Simulation summary

Rb3LaSc2Se6 (C2/m) by r2SCAN+SOC -> energy separation of the spin-split valence bands 0.00 meV, VB spin-splitting coefficient α 0.00 eV Å, conduction-electron spin splitting 0.00 meV, spin-splitting strength α in the conduction band 0.00 eV Å
CsCdInF6 (Imma) by r2SCAN+SOC -> energy separation of the spin-split valence bands 0.00 meV, VB spin-splitting coefficient α 0.00 eV Å, conduction-electron spin splitting 0.00 meV, spin-splitting strength α in the conduction band 0.00 eV Å
Sr3SnSe4 (Pmm2) by r2SCAN+SOC -> energy separation of the spin-split valence bands 28 meV, VB spin-splitting coefficient α 0.64 eV Å, conduction-electron spin splitting 100 meV, spin-splitting strength α in the conduction band 1.4 eV Å
Sc2(SeO4)3 (P2_1/c) by r2SCAN+SOC -> energy separation of the spin-split valence bands 0.00 meV, VB spin-splitting coefficient α 0.00 eV Å, conduction-electron spin splitting 0.00 meV, spin-splitting strength α in the conduction band 0.00 eV Å
ScH2Br (R-3m) by r2SCAN+SOC -> energy separation of the spin-split valence bands 0.00 meV, VB spin-splitting coefficient α 0.00 eV Å, conduction-electron spin splitting 0.00 meV, spin-splitting strength α in the conduction band 0.00 eV Å
Li2HfI6 (R-3) by r2SCAN+SOC -> energy separation of the spin-split valence bands 0.00 meV, VB spin-splitting coefficient α 0.00 eV Å, conduction-electron spin splitting 0.00 meV, spin-splitting strength α in the conduction band 0.00 eV Å
C8H11N9O5 (P21/m) by r2SCAN+SOC -> energy separation of the spin-split valence bands 0.00 meV, VB spin-splitting coefficient α 0.00 eV Å, conduction-electron spin splitting 0.00 meV, spin-splitting strength α in the conduction band 0.00 eV Å
CeTiO4 (P2/c) by r2SCAN+SOC -> energy separation of the spin-split valence bands 0.00 meV, VB spin-splitting coefficient α 0.00 eV Å, conduction-electron spin splitting 0.00 meV, spin-splitting strength α in the conduction band 0.00 eV Å
ordered Cs1.5K0.5CuP (Pm) by r2SCAN+SOC -> energy separation of the spin-split valence bands 0.00 meV, VB spin-splitting coefficient α 0.06 eV Å, conduction-electron spin splitting 0.00 meV
Ba2MoO5 (Pna2_1) by r2SCAN+SOC -> energy separation of the spin-split valence bands 0.00 meV, conduction-electron spin splitting 0.00 meV
SnBr4·5H2O (C2/c) by r2SCAN+SOC -> energy separation of the spin-split valence bands 0.00 meV, VB spin-splitting coefficient α 0.00 eV Å, conduction-electron spin splitting 0.00 meV, spin-splitting strength α in the conduction band 0.00 eV Å
LaP2 (P2_1/c) by r2SCAN+SOC -> energy separation of the spin-split valence bands 0.00 meV, VB spin-splitting coefficient α 0.00 eV Å, conduction-electron spin splitting 0.00 meV, spin-splitting strength α in the conduction band 0.00 eV Å
ordered Sr0.5Ca0.5Te (P6_3/mmc) by r2SCAN+SOC -> energy separation of the spin-split valence bands 0.00 meV, VB spin-splitting coefficient α 0.00 eV Å, conduction-electron spin splitting 0.00 meV, spin-splitting strength α in the conduction band 0.00 eV Å
C12H16BrNO3 (P-1) by r2SCAN+SOC -> energy separation of the spin-split valence bands 0.00 meV, VB spin-splitting coefficient α 0.00 eV Å, conduction-electron spin splitting 0.00 meV, spin-splitting strength α in the conduction band 0.00 eV Å
La3ONTe2 (Pnma) by r2SCAN+SOC -> energy separation of the spin-split valence bands 0.00 meV, VB spin-splitting coefficient α 0.00 eV Å, conduction-electron spin splitting 0.00 meV, spin-splitting strength α in the conduction band 0.00 eV Å
C13H7ClF3NO2S (P-1) by r2SCAN+SOC -> energy separation of the spin-split valence bands 0.00 meV, VB spin-splitting coefficient α 0.00 eV Å, conduction-electron spin splitting 0.00 meV, spin-splitting strength α in the conduction band 0.00 eV Å